TaAg2KS4 in I-42m by r2SCAN meta-GGA -> ΔEf -0.87 eV atom⁻¹
Ru2TiAl in P4/mmm by DFT (PBEsol) -> average DOS within approximately ±0.4 eV of the Fermi level 0.570 states/eV per atom, enthalpy of mixing ΔH_mix from the Pm-3m end members RuAl and RuTi -46.62 meV atom⁻¹
ZnC2 in P-3m1 by DFT-LDA -> density 4.45 g/cm3, electronic DOS g(EF) 0.12 per eV per atom
InCu2LuO4 in Pnnm by r2SCAN meta-GGA -> density 7.07 g/cm3, energy above the lowest-energy combination of other phases 46 meV atom⁻¹, E_coh 5.17 eV atom⁻¹
CdCl2 in R-3m, atomically thin sheet, 1 layer thick by rev-vdW-DF2 -> cleavage energy Ecl 0.19 J m-2
EuLiRb2Cl6 in Fm-3m by the free ion's multiplets -> effective magnetic moment of the free f ion at room temperature 3.1 Bohr magnetons
GeB5O7F3 in Cc by GW (G0W0@r2SCAN) -> calculated electronic band gap 8.69 eV
RbBr3 in P2/m by r2SCAN meta-GGA -> ε_inf 7.01
Mn2NaAs2 in I4/mmm by r2SCAN meta-GGA -> maximum local moment m_max 3.73 Bohr magnetons, μ0M 0.00 T, modulus of the electron spin polarization P(EF) 0.0 %, energetic preference for ferromagnetism over the lowest-lying alternative ordering -309 meV per magnetic atom
LiTlO in R-3m by DD-r2SCANH with spin-orbit coupling -> calculated electronic band gap 2.29 eV
AlB2-type TaB2 in P6/mmm by DFT (PBE) -> average DOS within approximately ±0.2 eV of the Fermi level 0.342 states/eV per atom, mean magnitude of the group velocity on the Fermi surface 8.579 10⁵ m/s, directionally averaged bare plasma frequency 9.031 eV, in-plane Drude plasma frequency 8.923 eV, c-axis unscreened plasma energy 9.245 eV, ρ × λ (directional average) 5.805 10⁻¹⁶ Ω m²
Hg3GeO2F6 in P-3m1 by HSE06 hybrid DFT -> calculated minimum direct energy gap 3.70 eV